Calculated properties

CdSe2Sn [R3m] by PBEsol → conventional cell volume (hexagonal axes, 12 atoms) 341.4 Å³, volume per atom 28.45 Å³
fluorite CaF2 by PBE → unit cell volume (12 atoms) 167.7 Å³